With GGA-PBEsol, we obtain for ScHfTi$_2$P$_2$ (scandium hafnium titanium phosphide) in I4mm, no. 107 a formation energy of -1.21 eV per atom.

Calculations on CdSe (cadmium selenide) in Fm$\bar{3}$m, no. 225 with r2SCAN+rVV10 yield a formation energy of -0.67 eV per atom. When CdSe (P63mc) is measured, the formation enthalpy is -144.8 kJ/mol.

Calculations on Sc$_2$WB$_6$ (scandium tungsten boride) in P6/mmm, no. 191 with r2SCAN+rVV10 yield a formation energy of -0.82 eV per atom.

With r²SCAN, we obtain for La$_4$Ni$_3$Ge (lanthanum nickel germanide) in Pmm2, no. 25 a formation energy of -0.43 eV per atom.

With r2SCAN+rVV10, we obtain for NaLiBi2Se4 in R3m a formation energy of -0.82 eV per atom.

With r²SCAN, we obtain for Ni$_3$Al$_{15}$Ge$_4$ (nickel aluminum germanide) in Im$\bar{3}$m, no. 229 a formation energy of -0.21 eV per atom.

Calculations on BLiO$_3$Sr in P2$_1$/c, no. 14 with r2SCAN+D3 yield a formation energy of -2.90 eV per atom.

Calculations on ZrPtPdMg intermetallic in F$\bar{4}$3m, no. 216 with rMS-RPBEl yield a formation energy of -0.88 eV per atom.